First-principles data

Q: What does PET-OMat-S (machine-learned potential) give for Pd₆SbTe₂ [I4mm, tetragonal] (at 7.5 GPa)?
A: The volume per atom is 18 Å3/atom.

Task: estimate the r²SCAN+rVV10 result for Ba₄In₂Se₂S₅ [P4/mbm, tetragonal].
Answer: enthalpy of formation -1.9 eV/atom

Task: estimate the HSE result for bismuth scandate (BiScO₃) [P2₁/c, monoclinic].
Answer: computed minimum direct band gap 3.95 eV, computed band gap with SOC 3.63 eV and computed direct band gap with SOC 3.73 eV

Q: What does r²SCAN give for Na₃LiRuO₅ [P1̄, triclinic]?
A: The electron DOS effective mass is 7.6 m_0, the electron effective density of states (Nc) at room temperature is 5.3e+20 cm^-3, the ΔE to next CB (same spin) is 0.05 eV, the hole effective mass m_p* is 28 m_0, the DOS effective mass m*_DOS (holes) is 17 m_0 and the N_v at room temperature is 1.7e+21 cm^-3.